1. CsRbCu2F6 [I422]: r2SCAN unit cell volume 306.2 Å³, number of formula units Z 2
2. PbSnZr₂O₆ [P4/mmm, No. 123]: PBE unit cell volume (10 atoms) 146.1 Å³
3. VMoAl₃Si [Pc, No. 7]: PBEsol unit cell volume 172.2 Å³, number of formula units Z 2, volume per atom 14.35 Å³
4. Cu₂InScO₄ [P-3m1, No. 164]: PBEsol unit cell volume (Z = 1) 104.1 Å³
5. Ti2RhCu2Ge2Si2 [P212121]: r2SCAN unit cell volume 514.8 Å³, number of atoms in the cell 36
6. MnTiF6 [Fm-3m]: HSE06 unit cell volume (Z = 4) 503.1 Å³, volume per atom 15.72 Å³
7. Cd₂SeTe [P-4m2, No. 115]: PBE unit cell volume 132.3 Å³, number of formula units Z 1
8. NaCuZnTe₂ [I-4m2, No. 119]: r2SCAN+rVV10 unit cell volume 247.8 Å³, number of formula units Z 2, volume per atom 24.78 Å³
9. Ca₂ScMoO₆ [C2/m, No. 12]: PBEsol unit cell volume 239.5 Å³, number of atoms in the cell 20
10. double perovskite Ba₂NiWO₆: PET-OMat-S (machine-learned potential) unit cell volume (Z = 4) 551.7 Å³
11. HgPtCl₆ [C2/m, No. 12]: rVV10 unit cell volume 399.2 Å³, number of formula units Z 2
12. C₄H₈I₄Sn [P-42₁c, No. 114]: r2SCAN+D3(BJ) unit cell volume (Z = 2) 634.5 Å³
13. Sc₂As [P-62m, No. 189]: LAK unit cell volume 184.1 Å³, number of formula units Z 3
14. LaIr2Si2 [I4/mmm]: r2SCAN unit cell volume 176.6 Å³, number of formula units Z 2
15. Y₄Ga₂N [I4/mmm, No. 139]: PBEsol unit cell volume 315.8 Å³, number of formula units Z 2
16. Nb₄InB₂P [P-6m2, No. 187]: r2SCAN unit cell volume 123.1 Å³, number of formula units Z 1